First-principles data

| Compound | Symmetry | Case | Functional | Remark | Result | measured |
|---|---|---|---|---|---|---|
| Cu2ZnSiSe2S2 | C2 | - | r2SCAN | - | electric field gradient Vzz at Cu -2.16 ×10²¹ V/m²; EFG asymmetry (Cu) 0.23; Cu NQCC (absolute value) 11.5 MHz; Cu NQR frequency ν_NQR (highest line) 5.79 MHz; electric field gradient Vzz at Zn 2.92 ×10²¹ V/m²; EFG asymmetry (Zn) 0.03 | - |
| AuScS2 | R-3m | - | r2SCAN | - | avg. on-site spring constant k of Au 113 N/m; avg. on-site spring constant k of Sc 134 N/m; avg. on-site spring constant k of S 153 N/m | - |
| m-ZrO2 | - | substitutional carbon impurity at the oxygen site next to a substitutional tantalum impurity at the zirconium site (C_O–Ta_Zr) | r2SCAN | - | complex binding energy (isolated defects minus complex) for (C_O–Ta_Zr)′ formed from C_O′′ + Ta_Zr• 1.04 eV | - |
| Hf3CP | Cmcm | - | r2SCAN | - | plasma frequency 3.35 eV; √⟨v_F²⟩ 4.53 ×10⁵ m/s; product of resistivity and mean free path 20.6 ×10⁻¹⁶ Ω m²; minimum plasma energy ħω_p 2.88 eV; largest principal plasma frequency 4.12 eV; ρλ along the most favorable axis 14.1 ×10⁻¹⁶ Ω m² | - |
| Sr16PdTi7O32 | P4/mmm | - | r²SCANh | - | calculated VBM–CBM gap 2.59 eV | - |
| TiPdCu | I4mm | - | r2SCAN | - | CIELAB lightness L* 73; a* 4; b* value -4; colour coordinate C* (CIELAB) 5 | - |
| Ba5B4O10F2 | C2/c | (10-1) surface plane, terminated by Ba over O, from the bulk band edges | r2SCAN | - | surface ionisation energy 4.85 eV | - |
| BeLi2Br4 | I-42m | - | HSE06 | - | heat of formation -1.51 eV per atom | - |
| Ag2ZnSnTe2S2 | Fmm2 | electrons | r²SCAN+SOC | The undoped crystal's own electrons and holes change the coefficient by 10 μV/K or more up to 10¹⁹ per cm³ at 300 K, up to 10²⁰ at 600 K and up to 10²⁰ at 900 K, and the second set's often at heavier doping and lower temperature too. Those values, of which some even have their sign reversed, hang on the overlap, and on giving electrons and holes the same relaxation time. r2SCAN can close a real gap. HSE06 gives these bands a gap of 0.24 eV | (S²σ/τ)_max at T = 900 K subject to abs(S) ≥ 100 μV/K 24 ×10¹⁰ W/(m K² s) | - |
| Ge2VO6 | C2/c | - | r²SCAN+U | - | magnetic moment per atom 0.11 μ_B/atom | - |
| YTiNi2 | P4/mmm | - | r2SCAN | - | partial DOS of Y 4d states at EF per eV and Y atom 0.71; partial DOS of Ti 3d states at EF per eV and Ti atom 0.66; partial DOS of Ni 3d states at EF per eV and Ni atom 0.37 | - |
| K2LaBr5 | Pnma | - | r²SCAN+rVV10 | - | minimum La–Br interatomic distance 2.97 Å; minimum K–Br interatomic distance 3.30 Å | - |
| Mg2ZnI6 | C2/m | - | r²SCAN+D4 | doubtful | directionally averaged hole effective mass (harmonic mean) 0.779 m_e | - |
| MnCoCuGa | F-43m | - | r2SCAN | - | reflectivity (450 nm) 32 %; reflectivity (550 nm) 57 %; reflectivity (633 nm) 54 %; reflectivity (650 nm) 55 % | - |
| 4H-ZnS | P63mc | +5.4% shear strain between [0001] and [1-100] | PBE0 | - | calculated VBM–CBM gap 3.84 eV | unstrained ZnS (4H, P63mc): band gap = 3.85 eV |
| Sn3Pb3Se2Te4 | Pm | - | BEEF-vdW | - | CBM effective mass 0.18 m_e | - |